* SrZrF6 [Fm-3m]: HSE calculated band gap 9.34 eV